Computed values

rVV10 predicts that Hf2ZrSe4Te2 (space group P3m1) has a lowest q = 0 optical phonon frequency ν_opt (minus sign if imaginary) of 17.73 1/cm.